DFT results

We ran r²SCAN+rVV10 on F12H12KN3Sn4 (#1) and found that its STH binding energy is 1.53 eV and its self-trapped hole (STH) level above E_v is 3.42 eV.